Compound & Symmetry & Theory & Result & lab value \\
\hline
magnesium iron germanide MgFe$_{6}$Ge$_{6}$ & P6/mmm, #191 & DFT-r2SCAN & distance to the convex hull 25 meV/atom; cohesive energy of the solid 4.14 eV/atom; density of states at the Fermi energy 0.25 per eV per atom; unrenormalised electronic heat capacity coefficient 7.5 mJ/(mol K²); density ρ 7.34 g/cm3 & density = 7.3 g/cm³ \\
intermetallic Pd$_{3}$AuSn & C2/c, #15 & DFT-r2SCAN & distance to the convex hull 43 meV/atom; cohesive energy of the solid 4.15 eV/atom; density of states at the Fermi energy 0.38 per eV per atom; unrenormalised electronic heat capacity coefficient 4.45 mJ/(mol K²); density ρ 12.85 g/cm3; DFT+SOC formation energy -0.356 eV/atom & - \\
intermetallic Mn$_{2}$Ga & Pnma, #62 & DFT-r2SCAN & distance to the convex hull 25 meV/atom; cohesive energy of the solid 3.27 eV/atom; density of states at the Fermi energy 0.58 per eV per atom; unrenormalised electronic heat capacity coefficient 4.14 mJ/(mol K²); density ρ 6.90 g/cm3 & Mn2Ga (tetragonal DO22, I4/mmm): Sommerfeld coefficient = 15.99 mJ/(mol K²) (polycrystal, fit below 5 K; sample contains unknown impurity, low-temperature specific heat) \\
barium iridium oxide Ba$_{6}$Ir$_{5}$O$_{16}$ & Cmce, #64 & DFT-r2SCAN & distance to the convex hull 0.0 meV/atom; cohesive energy of the solid 5.37 eV/atom; density of states at the Fermi energy 0.27 per eV per atom; unrenormalised electronic heat capacity coefficient 17.0 mJ/(mol K²); density ρ 8.43 g/cm3; DFT+SOC formation energy -1.935 eV/atom & - \\
intermetallic Rh$_{2}$CdIn & Fm$\bar{3}$m, #225 & DFT-r2SCAN & distance to the convex hull 0.0 meV/atom; cohesive energy of the solid 3.97 eV/atom; density of states at the Fermi energy 0.37 per eV per atom; unrenormalised electronic heat capacity coefficient 3.48 mJ/(mol K²); density ρ 11.04 g/cm3 & - \\
intermetallic Ti$_{6}$Rh$_{5}$Ga & Immm, #71 & DFT-r2SCAN & distance to the convex hull 65 meV/atom; cohesive energy of the solid 5.57 eV/atom; density of states at the Fermi energy 0.85 per eV per atom; unrenormalised electronic heat capacity coefficient 24.1 mJ/(mol K²); density ρ 8.13 g/cm3 & - \\
La2PdPt3Ga4 & P-4m2 & DFT-r2SCAN & distance to the convex hull 0.0 meV/atom; cohesive energy of the solid 5.08 eV/atom; density of states at the Fermi energy 0.62 per eV per atom; unrenormalised electronic heat capacity coefficient 14.6 mJ/(mol K²); density ρ 10.61 g/cm3; DFT+SOC formation energy -1.037 eV/atom & - \\
manganese rhodium arsenide MnRhAs & P$\bar{6}$2m, #189 & DFT-r2SCAN & distance to the convex hull 0.0 meV/atom; cohesive energy of the solid 4.36 eV/atom; density of states at the Fermi energy 0.54 per eV per atom; unrenormalised electronic heat capacity coefficient 3.81 mJ/(mol K²); density ρ 8.58 g/cm3 & - \\
barium platinum zinc antimonide Ba$_{2}$Pt$_{4}$ZnSb$_{3}$ & P$\bar{4}$m2, #115 & DFT-r2SCAN & distance to the convex hull 29 meV/atom; cohesive energy of the solid 4.47 eV/atom; density of states at the Fermi energy 0.44 per eV per atom; unrenormalised electronic heat capacity coefficient 10.3 mJ/(mol K²); density ρ 10.53 g/cm3; DFT+SOC formation energy -0.842 eV/atom & - \\
titanium molybdenum germanide TiMoGe & Pnma, #62 & DFT-r2SCAN & distance to the convex hull 0.0 meV/atom; cohesive energy of the solid 5.24 eV/atom; density of states at the Fermi energy 0.45 per eV per atom; unrenormalised electronic heat capacity coefficient 3.21 mJ/(mol K²); density ρ 7.60 g/cm3 & - \\
S4 Se2 Ta3 & P3m1, #156 & r2SCAN+rVV10 & distance to the convex hull 23 meV/atom; cohesive energy of the solid 5.85 eV/atom; density of states at the Fermi energy 0.48 per eV per atom; unrenormalised electronic heat capacity coefficient 10.17 mJ/(mol K²); density ρ 7.25 g/cm3; DFT+SOC formation energy -1.097 eV/atom & - \\
strontium calcium indium antimonide Sr$_{2}$CaIn$_{2}$Sb$_{4}$ & C2/m, #12 & r2SCAN+rVV10 & distance to the convex hull 54 meV/atom; cohesive energy of the solid 3.33 eV/atom; density of states at the Fermi energy 0.09 per eV per atom; unrenormalised electronic heat capacity coefficient 1.89 mJ/(mol K²); density ρ 5.37 g/cm3; DFT+SOC formation energy -0.825 eV/atom & - \\
gold silicide Au$_{5}$Si & P1, #1 & DFT-r2SCAN & distance to the convex hull 51 meV/atom; cohesive energy of the solid 3.59 eV/atom; density of states at the Fermi energy 0.23 per eV per atom; unrenormalised electronic heat capacity coefficient 3.24 mJ/(mol K²); density ρ 15.1 g/cm3; DFT+SOC formation energy 0.032 eV/atom & - \\
Rh4ZnB3 & Pmmm, orthorhombic & DFT-r2SCAN & distance to the convex hull 47 meV/atom; cohesive energy of the solid 5.64 eV/atom; density of states at the Fermi energy 0.27 per eV per atom; unrenormalised electronic heat capacity coefficient 5.12 mJ/(mol K²); density ρ 9.51 g/cm3 & - \\
Ca2In4Bi3 & C2/m & r2SCAN+rVV10 & distance to the convex hull 100 meV/atom; cohesive energy of the solid 2.87 eV/atom; density of states at the Fermi energy 0.49 per eV per atom; unrenormalised electronic heat capacity coefficient 10.35 mJ/(mol K²); density ρ 7.60 g/cm3; DFT+SOC formation energy -0.361 eV/atom & - \\
TiNiRuRh & Pmmm & DFT-r2SCAN & distance to the convex hull 83 meV/atom; cohesive energy of the solid 5.72 eV/atom; density of states at the Fermi energy 0.89 per eV per atom; unrenormalised electronic heat capacity coefficient 8.44 mJ/(mol K²); density ρ 9.82 g/cm3 & - \\